First-principles data

| Crystal | Space group | Method | Electronic part of the relative permittivity (εel) | Ionic dielectric constant ε_ion | Index of refraction | Δn | Below-gap reflectance | Electronic polarizability volume [Å³ per formula unit] | lab value |
|---|---|---|---|---|---|---|---|---|---|
| PbO | Pmn2_1, #31 | r²SCAN and r²SCAN+rVV10 | 6.63 | 27.2 | 2.57 | 0.235 | 0.194 | 5.85 | PbO (litharge, P4/nmm): refractive index 2.61; PbO (massicot, Pbcm): size of the birefringence 0.2 (at 671 nm, greatest minus least index, Li light) |